Computed values

crystal & symmetry & functional & result \\
\hline
Ba$_{5}$CaZn$_{4}$ & P4/mmm, no. 123 & r2SCAN & number of electrons in occupied 5p states per Ba atom 6.0; mean energy of the filled barium 5p states measured from the Fermi level -14.16 eV; number of electrons in occupied 3d states per Zn atom 10; mean energy of the filled zinc 3d states measured from the Fermi level -7.18 eV \\
La$_{2}$Zn$_{5}$Ga$_{3}$ & Ibam, no. 72 & r2SCAN & number of electrons in occupied 5d states per La atom 2.5; mean energy of the filled lanthanum 5d states measured from the Fermi level -2.12 eV; number of electrons in occupied 4f states per La atom 0.2; mean energy of the filled lanthanum 4f states measured from the Fermi level -1.54 eV; number of electrons in occupied 3d states per Zn atom 9.9; mean energy of the filled zinc 3d states measured from the Fermi level -7.41 eV \\
Zr$_{4}$CP$_{2}$N & P$\bar{3}$m1, no. 164 & r2SCAN & number of electrons in occupied 4d states per Zr atom 2.8; mean energy of the filled zirconium 4d states measured from the Fermi level -3.07 eV; number of electrons in occupied 2p states per C atom 3.3; mean energy of the filled carbon 2p states measured from the Fermi level -2.94 eV; number of electrons in occupied 3p states per P atom 3.8; mean energy of the filled phosphorus 3p states measured from the Fermi level -3.13 eV \\
C11H14N4O9Zn & P-1 & r2SCAN+rVV10 & number of electrons in occupied 3d states per Zn atom 9.9; occupied Zn 3d band center relative to the valence band maximum -4.64 eV; number of electrons in occupied 2p states per C atom 2.4; occupied C 2p band center relative to the valence band maximum -5.52 eV; number of electrons in occupied 2p states per O atom 4.8; occupied O 2p band center relative to the valence band maximum -4.08 eV \\
SrBiAuTe$_{3}$ & P2$_{1}$/m, no. 11 & r2SCAN+rVV10 & number of electrons in occupied 6s states per Bi atom 2.0; occupied Bi 6s band center relative to the valence band maximum -11.18 eV; number of electrons in occupied 6p states per Bi atom 2.5; number of electrons in occupied 5d states per Au atom 9.8; occupied Au 5d band center relative to the valence band maximum -4.10 eV; number of electrons in occupied 5s states per Te atom 1.9 \\
RaPbF6 & R-3 & r2SCAN & number of electrons in occupied 6s states per Pb atom 0.8; occupied Pb 6s band center relative to the valence band maximum -5.49 eV; number of electrons in occupied 6p states per Pb atom 0.7; occupied Pb 6p band center relative to the valence band maximum -2.40 eV; number of electrons in occupied 2p states per F atom 5.6; occupied F 2p band center relative to the valence band maximum -0.96 eV \\
Y$_{3}$Rh$_{2}$Ga$_{9}$ & Immm, no. 71 & r2SCAN & number of electrons in occupied 4d states per Y atom 2.1; mean energy of the filled yttrium 4d states measured from the Fermi level -2.78 eV; number of electrons in occupied 4d states per Rh atom 8.4; mean energy of the filled rhodium 4d states measured from the Fermi level -2.70 eV; number of electrons in occupied 4s states per Ga atom 1.0; mean energy of the filled gallium 4s states measured from the Fermi level -7.32 eV \\
C$_{6}$H$_{4}$Cl$_{2}$N$_{2}$Ni & Pnma, no. 62 & r2SCAN+rVV10 & number of electrons in occupied 3d states per Ni atom 8.3; occupied Ni 3d band center relative to the valence band maximum -1.71 eV; number of electrons in occupied 2p states per C atom 2.6; occupied C 2p band center relative to the valence band maximum -5.20 eV; number of electrons in occupied 2p states per N atom 3.4; occupied N 2p band center relative to the valence band maximum -3.79 eV \\
La$_{2}$Zn$_{3}$Ge & Fmmm, no. 69 & r2SCAN & number of electrons in occupied 4s states per Ge atom 1.5; mean energy of the filled germanium 4s states measured from the Fermi level -8.42 eV; number of electrons in occupied 4p states per Ge atom 3.4; mean energy of the filled germanium 4p states measured from the Fermi level -2.17 eV \\
Cs3Cd2SnCl9 & P-3m1 & r2SCAN+rVV10 & number of electrons in occupied 5p states per Cs atom 6.0; occupied Cs 5p band center relative to the valence band maximum -7.64 eV; number of electrons in occupied 4d states per Cd atom 10; occupied Cd 4d band center relative to the valence band maximum -8.18 eV; number of electrons in occupied 5s states per Sn atom 1.9; occupied Sn 5s band center relative to the valence band maximum -4.71 eV \\
TlAlVF$_{6}$ & Imma, no. 74 & r2SCAN+U & number of electrons in occupied 3d states per V atom 3.4; occupied V 3d band center relative to the valence band maximum -0.72 eV; number of electrons in occupied 2p states per F atom 5.7; occupied F 2p band center relative to the valence band maximum -6.65 eV \\
AlPO$_{4}$ (aluminum phosphate) & C2, no. 5 & r2SCAN & number of electrons in occupied 3p states per Al atom 0.7; occupied Al 3p band center relative to the valence band maximum -4.31 eV; number of electrons in occupied 3p states per P atom 1.1; occupied P 3p band center relative to the valence band maximum -5.13 eV; number of electrons in occupied 2p states per O atom 5.1; occupied O 2p band center relative to the valence band maximum -2.64 eV \\
RhIrGaAl & P4mm, no. 99 & r2SCAN & number of electrons in occupied 4d states per Rh atom 8.5; mean energy of the filled rhodium 4d states measured from the Fermi level -3.53 eV; number of electrons in occupied 5d states per Ir atom 8.1; mean energy of the filled iridium 5d states measured from the Fermi level -3.92 eV; number of electrons in occupied 4s states per Ga atom 1.0; mean energy of the filled gallium 4s states measured from the Fermi level -8.81 eV \\
Sr3Ag2As4 & C2/m & r2SCAN+rVV10 & number of electrons in occupied 4d states per Ag atom 9.8; mean energy of the filled silver 4d states measured from the Fermi level -5.31 eV; number of electrons in occupied 4s states per As atom 1.8; mean energy of the filled arsenic 4s states measured from the Fermi level -10.79 eV; number of electrons in occupied 4p states per As atom 4.2; mean energy of the filled arsenic 4p states measured from the Fermi level -2.71 eV \\
Ta$_{3}$SnC$_{2}$ & P6$_{3}$/mmc, no. 194 & r2SCAN & number of electrons in occupied 2p states per C atom 3.3; mean energy of the filled carbon 2p states measured from the Fermi level -5.30 eV \\
Cd2NpMoO8 & Cmmm & r2SCAN+U & number of electrons in occupied 4d states per Mo atom 3.3; occupied Mo 4d band center relative to the valence band maximum -3.96 eV; number of electrons in occupied 2p states per O atom 4.8; occupied O 2p band center relative to the valence band maximum -2.44 eV \\